r²SCAN+rVV10 predicts that the Pb (111)/ML WSi2N4 junction has an unrelaxed interfacial cleavage energy of 0.315 J/m^2, an interfacial separation d_int of 3.581 Å, a contact work function of 3.800 eV and a vacuum level shift on adding the 2D layer of -0.300 eV.
r²SCAN+rVV10 gives the TaSe2/ML GaS junction an unrelaxed interfacial cleavage energy of 0.251 J/m^2, an interfacial separation d_int of 3.40 Å, a contact work function of 5.61 eV and a vacuum level shift on adding the 2D layer of -0.179 eV.
r²SCAN+rVV10 gives the Pd (111)/ML WSSe (S side down) junction an unrelaxed interfacial cleavage energy of 1.268 J/m^2, an interfacial separation d_int of 2.269 Å, a contact work function of 5.285 eV and a vacuum level shift on adding the 2D layer of -1.085 eV.
r²SCAN+rVV10 gives the Td-MoTe2/ML α-In2Se3 (tetrahedral In down) junction an unrelaxed interfacial cleavage energy of 0.247 J/m^2, an interfacial separation d_int of 3.35 Å, a contact work function of 4.71 eV and a vacuum level shift on adding the 2D layer of 1.38 eV.
r²SCAN+rVV10 gives the Al (110)/ML WSSe (Se side down) junction an unrelaxed interfacial cleavage energy of 0.479 J/m^2, an interfacial separation d_int of 2.79 Å, a contact work function of 4.07 eV and a vacuum level shift on adding the 2D layer of 0.570 eV.
r²SCAN+rVV10 predicts that the Mg (10-10)/ML ZrS3 junction (remark: the sheet didn't stay whole) has an unrelaxed interfacial cleavage energy of 1.69 J/m^2, an interfacial separation d_int of 1.94 Å, a contact work function of 3.78 eV and a vacuum level shift on adding the 2D layer of 1.08 eV.
r²SCAN+rVV10 gives the Mo (110)/ML GeS junction (remark: the sheet didn't stay whole) an unrelaxed interfacial cleavage energy of 4.97 J/m^2, an interfacial separation d_int of 2.05 Å, a contact work function of 4.70 eV and a vacuum level shift on adding the 2D layer of -0.263 eV.
r²SCAN+rVV10 gives the WSi2 (110)/ML antimonene junction (remark: the sheet didn't stay whole) an unrelaxed interfacial cleavage energy of 1.77 J/m^2, an interfacial separation d_int of 2.60 Å and a contact work function of 4.27 eV.
r²SCAN+rVV10 predicts that the Ru (10-11)/ML InSe junction (remark: the sheet didn't stay whole) has an unrelaxed interfacial cleavage energy of 3.608 J/m^2, an interfacial separation d_int of 1.837 Å, a contact work function of 5.084 eV and a vacuum level shift on adding the 2D layer of 0.048 eV.
r²SCAN+rVV10 predicts that monolayer PtTe2 on 1T-TaS2 has an unrelaxed interfacial cleavage energy of 0.328 J/m^2, an interfacial separation d_int of 3.31 Å, a contact work function of 5.21 eV and a vacuum level shift on adding the 2D layer of -0.445 eV.
r²SCAN+rVV10 gives monolayer GeSe on Ag(111) an unrelaxed interfacial cleavage energy of 0.903 J/m^2, an interfacial separation d_int of 2.716 Å, a contact work function of 4.474 eV and a vacuum level shift on adding the 2D layer of -0.139 eV.
r²SCAN+rVV10 predicts that the graphite/ML Bi2Se3 junction has an unrelaxed interfacial cleavage energy of 0.280 J/m^2, a contact work function of 4.32 eV and a vacuum level shift on adding the 2D layer of 0.485 eV.